Computed values

We ran r²SCAN on Ag4BaSb2 (space group No. 136) and found that its absorptive part ε2 of the interband dielectric function averaged from 800 to 2500 nm is 13.
We ran r2SCAN+U+rVV10 on VZnCl4 (space group No. 10) and found that its hole mass 3° off the a-axis is 5.6 m₀, its m*h,b is 9.2 m₀ and its hole effective mass at 3° from the normal to the ab plane is 40 m₀.
When CdCu2GeSe3S (space group No. 8) (temperature: 300 K) is calculated with r²SCAN, the κL along a in a single 100 nm grain is 1.9 W/m-K, the lattice thermal conductivity along the b axis within a single 100 nm grain is 1.8 W/m-K and the c-axis lattice thermal conductivity of a single 100 nm grain is 1.7 W/m-K.
When the HgGeSe3(101) surface (space group No. 17) is calculated with r2SCAN+rVV10, the surface energy γ is 0.39 J/m2.
When US4I (space group No. 2) is calculated with r2SCAN+rVV10, the ħω_p is 0.86 eV, the root mean square (RMS) electron velocity on the Fermi surface is 1.87 ×10⁵ m/s, the λ × ρ0 is 146 ×10⁻¹⁶ Ω m², the min. plasma freq. is 0.13 eV, the maximum plasma frequency is 1.20 eV and the ρλ product along the best axis is 80.4 ×10⁻¹⁶ Ω m².
When ZnO(11-20)/BaCu2O2(100) is calculated with r2SCAN+rVV10, the interfacial work of separation is 1.61 J/m2, the shortest nearest-neighbour distance across the interface is 1.84 Å and the dipole-induced potential shift at the interface is 1.86 eV.
When TiSiO4 (space group I41/amd) is calculated with r²SCAN, the bulk modulus is 248 GPa.
When PrSc(BO3)2 (space group R-3) is calculated with HSE06 (remark: 4f levels left out), the calculated E_gap is 6.42 eV.
When BaNiAtO6 (space group C2) (at 600 K) is calculated with r2SCAN+U, the phonon frequency at 50% of cumulative κ_lat (grain size 100 nm) is 59 cm^-1 and the phonon frequency at 90% of cumulative κ_lat (grain size 100 nm) is 202 cm^-1.
We ran r2SCAN+rVV10 on tungsten dioxydiiodide (WO2I2) (space group No. 123) and found that its ΔEf is -1.33 eV/atom.
We ran r2SCAN+rVV10 on a-Ge44Te21Se35 (remark: a learned potential made the glass) and found that its ε∞ is 12.8 and its total static dielectric constant is 23.8.
When CrV3Ta2 (space group No. 166) is calculated with r²SCAN, the electronic density of states N(EF) with SO coupling is 0.46 per eV per atom and the spin-orbit-corrected cohesive energy E_coh is 5.54 eV/atom.
When the Pb(001)/NaTaO3(120) interface is calculated with r2SCAN+rVV10 (remark: this method failed a lab check: a work of adhesion's change between two substrates), the interfacial work of separation is 0.29 J/m2, the work of adhesion (capped at twice the metal surface energy) is 0.29 J/m2 and the wetting angle θ is 113 °.
When the Ga2La5(001) surface (space group No. 15) (13.0 Å thick film) is calculated with PBEsol, the calculated E_gap is 0.00 eV.
We ran r²SCAN on PdEuKO3 (space group No. 12) and found that its calculated E_gap is 0.10 eV.
We ran r²SCAN on CuPd5Fe4 (space group No. 123) and found that its average Bader charge of Fe is 0.60 e, its average Bader charge of Pd is -0.52 e and its average Bader charge of Cu is 0.20 e.